{"formula": "La2MnAl3 intermetallic", "sg": "R-3m, No. 166", "xc": "DFT (r2SCAN)", "unit cell volume (hexagonal axes) [Å³]": 402.3, "number of formula units Z": 3}
{"formula": "In3P2As", "sg": "P3m1", "xc": "MACE-MPA-0+D3(BJ) (machine-learned potential)", "volume of the conventional unit cell [Å³]": 160.8, "number of atoms in the cell": 6, "volume per atom [Å³]": 26.80}
{"formula": "O2Si", "sg": "R32, No. 155", "xc": "SevenNet-0 (machine-learned potential)", "unit-cell volume (hexagonal axes, Z = 9) [Å³]": 442.1, "volume per atom [Å³]": 16.38}
{"formula": "Pb4S4SnTe", "sg": "R3m, No. 160", "xc": "DFT (PBEsol)", "unit cell volume (hexagonal axes, Z = 3) [Å³]": 800.1, "volume per atom [Å³]": 26.67}
{"formula": "yttrium nickel sulfide (Y5NiS4)", "sg": "C2/m, No. 12", "xc": "DFT (r2SCAN)", "unit cell volume (20 atoms) [Å³]": 429.8}
{"formula": "HfPd2Au intermetallic", "sg": "I4/mmm, No. 139", "xc": "HISS", "unit cell volume [Å³]": 131.4, "number of atoms in the cell": 8}
{"formula": "phenakite-type BeF4Li2", "xc": "DFT (PBE)", "unit cell volume (hexagonal axes, Z = 18) [Å³]": 1421}
{"formula": "InSnCu2 intermetallic", "sg": "P-6m2, No. 187", "xc": "DFT-LDA", "conventional cell volume [Å³]": 69.96, "number of formula units Z": 1, "volume per atom [Å³]": 17.49}
{"formula": "RbAgO2", "sg": "Cmcm", "xc": "r²SCANh", "unit-cell volume [Å³]": 336.0, "number of atoms in the cell": 16}
{"formula": "L12 Ir3Ti", "xc": "TPSS", "unit cell volume [Å³]": 57.42, "number of formula units Z": 1, "volume per atom [Å³]": 14.35}
{"formula": "scandium zirconium nitride (Sc4ZrN4)", "sg": "I4/m, No. 87", "xc": "PET-MAD-S 1.6 (machine-learned potential)", "cell volume V [Å³]": 231.5, "number of formula units Z": 2}
{"formula": "potassium yttrium mercury selenide (KYHgSe3)", "sg": "Cmcm, No. 63", "xc": "r²SCAN+rVV10", "unit cell volume (Z = 4) [Å³]": 672.5}
{"formula": "Au3Ga intermetallic", "sg": "Pm-3m, No. 221", "xc": "DFT-LDA", "unit cell volume [Å³]": 66.05, "number of formula units Z": 1}
{"formula": "MnFe3Al4", "sg": "P4/mmm", "xc": "DFT (r2SCAN)", "cell volume [Å³]": 104.3, "number of formula units Z": 1, "volume per atom [Å³]": 13.04}
{"formula": "neodymium manganese silicide (NdMnSi)", "sg": "P4/nmm, No. 129", "xc": "DFT (r2SCAN)", "conventional cell volume [Å³]": 125.9, "number of atoms in the cell": 6}
{"formula": "Cd5S3Se2", "sg": "R3m", "xc": "DFT (PBEsol)", "cell volume V (hexagonal axes, 30 atoms) [Å³]": 780.9, "volume per atom [Å³]": 26.03}
{"formula": "SrEuAu2 intermetallic", "sg": "Pnma, No. 62", "xc": "PBE+U", "unit cell volume (Z = 4) [Å³]": 473.0}
{"formula": "MoMnAl", "sg": "I4mm", "xc": "HISS", "unit cell volume (6 atoms) [Å³]": 79.29, "volume per atom [Å³]": 13.21}
{"formula": "Ni7Ag intermetallic", "sg": "Fm-3m, No. 225", "xc": "hybrid DFT (HSE06)", "remark": "doubtful", "cell volume V (32 atoms) [Å³]": 391.5}
{"formula": "zirconium sulfide (Zr2S3)", "sg": "C2/m, No. 12", "xc": "DFT (r2SCAN)", "unit cell volume [Å³]": 410.4, "number of atoms in the cell": 20}
{"formula": "TaWTi2Si4", "sg": "Pmm2", "xc": "DFT (PBEsol)", "unit-cell volume (8 atoms) [Å³]": 118.6}
{"formula": "Ba2Pd6GaAs", "sg": "R-3m", "xc": "r²SCAN+rVV10", "cell volume V (hexagonal axes) [Å³]": 647.1, "number of atoms in the cell": 30}
{"formula": "Ba6Sr2MgCa3 intermetallic", "sg": "Imm2, No. 44", "xc": "PET-OMAD-S (machine-learned potential)", "unit cell volume (24 atoms) [Å³]": 1159}
{"formula": "ruthenium oxide (RuO2)", "sg": "P42/mnm, No. 136", "xc": "DFT-LDA", "cell volume V (6 atoms) [Å³]": 60.72}